| Compound | Symmetry | Theory | Result |
|---|---|---|---|
| Ba<sub>2</sub>S<sub>5</sub>Y<sub>2</sub> | Cmcm | r2SCAN | cell volume V (Z = 4) 1000 Å³ |
| HfNbSn | I4/mmm | r2SCAN | cell volume V (12 atoms) 250.6 Å³ |
| Cu<sub>3</sub>GaIn<sub>2</sub>O<sub>6</sub> | P-3m1 | PBEsol | cell volume V (Z = 1) 153.3 Å³ |
| boron monoselenide | R-3m | r2SCAN+rVV10 | cell volume V (hexagonal axes) 194.9 Å³; number of atoms in the cell 12 |
| IO<sub>6</sub>RbSb<sub>4</sub> | P6/mmm | r2SCAN+rVV10 | cell volume V (12 atoms) 269.5 Å³; volume per atom 22.46 Å³ |
| MnFe2Co3 | P4/mmm | PET-OMat-S (machine-learned potential) | cell volume V (6 atoms) 69.92 Å³ |
| Ag<sub>3</sub>Hg<sub>3</sub>ScZr | Pm | r2SCAN | cell volume V (Z = 1) 159.1 Å³; volume per atom 19.88 Å³ |
| CoO<sub>7</sub>SeW | Cm | r2SCAN+U+rVV10 | cell volume V 275.4 Å³; number of formula units Z 2 |
| Sc8As3PSb4 | I4/mmm | HSE06 | cell volume V (32 atoms) 726.2 Å³ |
| Al<sub>2</sub>InN<sub>5</sub>Sc<sub>2</sub> | R-3m | r2SCAN | cell volume V (hexagonal axes) 313.1 Å³; number of atoms in the cell 30 |
| Al<sub>4</sub>Fe | I4/m | LDA | cell volume V 134.1 Å³; number of atoms in the cell 10 |
| CdSb<sub>8</sub>Zn | P-1 | PET-MAD-S 1.6 (machine-learned potential) | cell volume V (10 atoms) 314.1 Å³ |